Computed values

According to r2SCAN, SrSiN2 (space group P2_1/c) has a density of 4.33 g/cc, an E_compound − E_competing phases of -89 meV/atom and a cohesive energy (E_coh) of 5.39 eV/atom.

At the r2SCAN level, In3Ni2Sr3 (space group C2/m) shows a density of 5.54 g/cc, an E_compound − E_competing phases of 41 meV/atom, a cohesive energy (E_coh) of 3.12 eV/atom and a density of states at the Fermi level of 0.48 per eV per atom.

According to r2SCAN+rVV10, KSr4GaAs2Te3 (space group P21/c) has a density of 4.38 g/cc and a cohesive energy (E_coh) of 3.75 eV/atom.

At the r2SCAN+rVV10 level, glassy Ta0.72Zr0.23Nb0.05O2.38 (remark: a learned potential made the glass) shows a density of 6.88 g/cc.

At the r2SCAN+rVV10 level, IrRu2O7 (space group C2/c) shows a density of 8.04 g/cc, an E_compound − E_competing phases of 4 meV/atom, a cohesive energy (E_coh) of 5.14 eV/atom and a density of states at the Fermi level of 0.20 per eV per atom.

According to r2SCAN, Zr24W7MoN48 (space group Cm) has a density of 7.05 g/cc, an E_compound − E_competing phases of 2 meV/atom and a cohesive energy (E_coh) of 6.75 eV/atom.

According to r2SCAN, ZrSiO4 (space group R-3m) has a density of 5.383 g/cc, a mean nearest-neighbor separation of 1.939 Å, a lattice parameter along the a axis of 3.574 Å, a cell parameter along the c axis of 15.34 Å and an average of the 8 shortest interatomic distances from the Si site of 2.024 Å. Experiment gives ZrSiO4 (phase not stated) a density of 4.7 g/cm³.

At the HSE06 level, SnAg2MgTe3Se (space group Cm) shows a density of 5.311 g/cc, a mean nearest-neighbor separation of 2.677 Å, a lattice parameter along the a axis of 8.862 Å, a b of 8.974 Å, a cell parameter along the c axis of 7.804 Å and a ∠(a, c) of the conventional cell of 124.2 °.

At the r2SCAN level, SrZnGa2S5 (space group Pna21) shows a density of 3.62 g/cc, an E_compound − E_competing phases of 82 meV/atom and a cohesive energy (E_coh) of 3.84 eV/atom.

At the r2SCAN+D4 level, Li2SiSe3 (space group Cmc2_1) shows a density of 3.40 g/cc and an E_compound − E_competing phases of 6 meV/atom.

According to r2SCAN, CaPtIn (space group Pnma) has a density of 8.65 g/cc, an E_compound − E_competing phases of -29 meV/atom, a cohesive energy (E_coh) of 4.33 eV/atom and a density of states at the Fermi level of 0.42 per eV per atom.

At the r2SCAN+rVV10 level, glassy S0.67Sb0.33 (remark: a learned potential made the glass) shows a density of 3.79 g/cc.

According to r2SCAN+rVV10, MgGeTeO6 (space group P-31c) has a density of 5.53 g/cc, an E_compound − E_competing phases of 2 meV/atom and a cohesive energy (E_coh) of 4.69 eV/atom.

At the r2SCAN level, Pt3Ni2 (space group P-1) shows a density of 17.03 g/cc, an E_compound − E_competing phases of 40 meV/atom, a cohesive energy (E_coh) of 5.36 eV/atom and a density of states at the Fermi level of 0.83 per eV per atom.

According to r2SCAN, Ga2SiO3 (space group P2_1) has a density of 4.15 g/cc, an E_compound − E_competing phases of 63 meV/atom, a cohesive energy (E_coh) of 5.18 eV/atom and a density of states at the Fermi level of 0.07 per eV per atom.

According to r2SCAN, NiMn3Si4 (space group P2_1) has a density of 6.05 g/cc, a cohesive energy (E_coh) of 4.47 eV/atom and a density of states at the Fermi level of 0.41 per eV per atom.